With DFT (PBEsol), we obtain for ZrTa5Al3C3 (space group Cm) a volume of the unit cell (24 atoms) of 348.1 Å³.

With PBE+U, we obtain for trigonal K₄O₁₂V₂Zr₃ (space group P3̄m1, trigonal) a volume of the unit cell (21 atoms) of 296.5 Å³ and a volume per atom of 14.12 Å³.